First-principles data

When SrPdBi (Pnma) is calculated with PBE, the unit cell volume is 325.1 Å³ and the number of atoms in the cell is 12.